{"formula": "Al5Sb2As3", "sg": "Cm", "xc": "DFT (PBEsol)", "cell volume [Å³]": 506.2, "number of formula units Z": 2}
{"formula": "orthorhombic β-AlLiO2", "xc": "DFT (r2SCAN)", "unit cell volume (16 atoms) [Å³]": 160.8}
{"formula": "monoclinic Au2PbO2", "sg": "C2/c", "xc": "DFT (r2SCAN)", "unit cell volume (20 atoms) [Å³]": 359.4}
{"formula": "rhombohedral TaNaO3", "sg": "R-3", "xc": "DFT (PBE)", "unit cell volume (hexagonal axes, Z = 6) [Å³]": 400.8, "volume per atom [Å³]": 13.36}
{"formula": "InGaS3", "sg": "Cc", "xc": "DFT (r2SCAN)", "conventional cell volume (Z = 8) [Å³]": 948.0, "volume per atom [Å³]": 23.70}
{"formula": "monoclinic AlIn2As2Sb", "sg": "Cm", "xc": "DFT (PBEsol)", "remark": "doubtful: it relaxed to a cell whose proportions differ from the given one's by over 8%", "conventional cell volume (Z = 2) [Å³]": 338.2}
{"formula": "tetragonal AgAl2BaSi", "sg": "I4mm", "xc": "hybrid DFT (HSE06)", "unit cell volume (Z = 2) [Å³]": 221.8}
{"formula": "Nb3Br8", "sg": "R-3m", "xc": "revPBE+D3", "unit cell volume (hexagonal axes, 66 atoms) [Å³]": 1622}
{"formula": "monoclinic SnFeLaSrO6", "sg": "Pc", "xc": "CAM-B3LYP", "remark": "not the ground state", "cell volume (20 atoms) [Å³]": 255.6, "volume per atom [Å³]": 12.78}
{"formula": "cubic PtLaBr", "sg": "P213", "xc": "DFT (r2SCAN)", "unit cell volume [Å³]": 356.4, "number of formula units Z": 4}
{"formula": "rocksalt InAs", "sg": "Fm-3m", "xc": "DFT (PBEsol)", "unit cell volume [Å³]": 180.8, "number of formula units Z": 4}
{"formula": "orthorhombic Sr4PCl5", "sg": "Immm", "xc": "r2SCAN+rVV10", "unit-cell volume (Z = 2) [Å³]": 597.0, "volume per atom [Å³]": 29.85}
{"formula": "tetragonal Hf4CN3", "sg": "P4/mmm", "xc": "DFT (PBEsol)", "cell volume [Å³]": 92.93, "number of atoms in the cell": 8}
{"formula": "Li3SiBO5", "sg": "P21", "xc": "DFT (r2SCAN)", "unit-cell volume (Z = 2) [Å³]": 170.6}
{"formula": "2H-NiAgO2", "sg": "P63/mmc", "xc": "RPBE", "remark": "doubtful", "volume of the unit cell (8 atoms) [Å³]": 97.01}
{"formula": "tetragonal AlNaSiS4", "sg": "I-4", "xc": "vdW-DF2", "cell volume [Å³]": 343.8, "number of atoms in the cell": 14, "volume per atom [Å³]": 24.56}